Calculated properties

Formula  Space group  System  Method  Electronic heat capacity coefficient γ [mJ/(mol K²)]
Sr₂Cu₃S₅  Immm, No. 71  -  PBEsol+DMFT  9.90
TiAgAl2  P4mm  -  PBEsol+DMFT  5.648
YNiSn₂  Cmcm, No. 63  -  PBEsol+DMFT  4.792
Ti₈Ta (110)  I4/mmm, No. 139  12.2 Å film  PBEsol+DMFT  69.561
TiPt₃Ag₂  P2/m, No. 10  -  PBEsol+DMFT  6.540
TiCoCuAl  Pmmm  -  PBEsol+DMFT  10.120
Lu₂IrCo  P4/mmm, No. 123  -  PBEsol+DMFT  9.824
MnFe₂Ni  I4/mmm, No. 139  +2% biaxial strain in the (001) plane  PBEsol+DMFT  59.72
Mn₂Al₄GaGe  P-3m1, No. 164  2 + 2 superlattice  PBEsol+DMFT  24.096
CoNi₂  I4/mmm, No. 139  +1% biaxial strain in the (001) plane  PBEsol+DMFT  75.00
TaMoSi2C4  P3m1  -  PBEsol+DMFT  7.800
W₅NbRh₂  P-4m2, No. 115  -  PBEsol+DMFT  22.160